Calculated properties

With HSE06, we obtain for monoclinic CuNiO$_{2}$ (#12) a total magnetic moment per atom of 0.25 μ_B/atom.